## CuClF10 (P21/c)
r²SCAN + SOC results
magnitude of the valence-band spin splitting: 0.00 meV
VB spin-splitting coefficient α: 0.00 eV Å
CB spin splitting: 0.00 meV
spin-splitting coefficient α for conduction electrons: 0.00 eV Å

## Mo3Al2C(110)/Lu2Ti2O7(110)
r²SCAN+rVV10 results
remark: this method failed a lab check: work of separation
W_sep: 1.70 J/m2

## K6WAs4 (P63mc)
r²SCAN+rVV10 results
energy above the convex hull: 0.0 meV atom⁻¹
crystal binding energy relative to isolated atoms: 2.94 eV/atom
density: 3.27 g cm⁻³
formation energy with SOC: -0.553 eV/atom

## Zn4TeSe3 (P-43m), F on Te's site
r²SCAN+rVV10 with HSE06 band edges results
0–0 transition energy for hole capture starting from charge state -1: 1.22 eV
lattice relaxation energy for hole capture by the -1 charge state: 0.57 eV
mean phonon energy E_ph for capture of a hole by the -1 charge state: 22 meV
HR factor S, lower limit (h⁺ capture, charge state -1): 26.4
classical energy barrier for hole capture by multiphonon emission at charge -1: 0.19 eV
PL band maximum ħω_max for radiative capture of a VBM hole in charge state -1: 0.65 eV